## monoclinic LaRhPdSn<sub>2</sub> (P2<sub>1</sub>/m), (102) face
r2SCAN results
surface energy: 1.08 J/m²

## PtBe (P213), (211) surface
r2SCAN results
surface energy: 1.91 J/m²